Computed values

GFN1-xTB (tight binding) gives W3TaSe8 (P-6m2) a volume of the conventional unit cell of 224.6 Å³ and a number of atoms in the cell of 12. PBEsol gives Hg5S2Se2Te (R3m) a unit cell volume (hexagonal axes) of 854.2 Å³ and a number of formula units Z of 3.